DFT results

Task: estimate the SOGGA11 result for W₂AlInO₈ (space group P3̄m1, #164).
Answer: unit-cell volume 241.5 Å³ and number of formula units Z 1